{"compound": "tetragonal Cu3PTe4", "space_group": "I-42m, No. 121", "method": "r2SCAN", "unit cell volume (Z = 2) [Å³]": 409.4}
{"compound": "Ir", "method": "PBE", "unit cell volume [Å³]": 57.74, "number of atoms in the cell": 4}
{"compound": "rhombohedral Mg5S4Se", "space_group": "R3m, No. 160", "method": "PET-OMat-S (machine-learned potential)", "cell volume (hexagonal axes) [Å³]": 715.0, "number of formula units Z": 3}
{"compound": "monoclinic K3La3S3Se2Te", "space_group": "Cm, No. 8", "method": "MACE-MPA-0 (machine-learned potential)", "unit cell volume [Å³]": 777.4, "number of atoms in the cell": 24}
{"compound": "orthorhombic GeIn2STe2", "space_group": "Fmm2, No. 42", "method": "PBEsol", "volume of the unit cell [Å³]": 620.3, "number of formula units Z": 4}
{"compound": "triclinic BaBiLaNiO6", "space_group": "P1, No. 1", "method": "r2SCAN+U", "unit cell volume [Å³]": 138.5, "number of formula units Z": 1}
{"compound": "Ag4ICl5", "space_group": "C2/m", "method": "r2SCAN+D4", "unit cell volume [Å³]": 466.6, "number of formula units Z": 2}
{"compound": "Hf2ZrW2N5", "space_group": "Imm2", "method": "r2SCAN", "volume of the conventional unit cell (Z = 2) [Å³]": 221.0}
{"compound": "Mg6GeO8", "space_group": "Fm-3m", "method": "r2SCAN+rVV10", "unit cell volume (60 atoms) [Å³]": 585.6, "volume per atom [Å³]": 9.760}
{"compound": "hexagonal AsPbRb", "space_group": "P63mc, No. 186", "method": "r2SCAN+rVV10", "volume of the conventional unit cell [Å³]": 207.8, "number of formula units Z": 2, "volume per atom [Å³]": 34.64}
{"compound": "hexagonal Cd12Gd3Y", "space_group": "P-6m2, No. 187", "method": "PBEsol", "cell volume [Å³]": 363.6, "number of formula units Z": 1}
{"compound": "TlAl7P8S32", "space_group": "P-4", "method": "HSE06+D3", "unit cell volume [Å³]": 1030, "number of formula units Z": 1}
{"compound": "tetragonal CuPtY2", "space_group": "P4/mmm, No. 123", "method": "r2SCAN", "unit cell volume (4 atoms) [Å³]": 83.63}
{"compound": "hexagonal LiNaO", "space_group": "P-62m, No. 189", "method": "r2SCAN", "unit cell volume (9 atoms) [Å³]": 89.46}
{"compound": "triclinic C14H11Cl3N4O2", "space_group": "P-1, No. 2", "method": "r2SCAN+rVV10", "unit cell volume [Å³]": 721.5, "number of atoms in the cell": 68, "volume per atom [Å³]": 10.61}
{"compound": "orthorhombic Hg2RbScTe4", "space_group": "I222, No. 23", "method": "vdW-DF2", "unit cell volume [Å³]": 693.2, "number of atoms in the cell": 16, "volume per atom [Å³]": 43.33}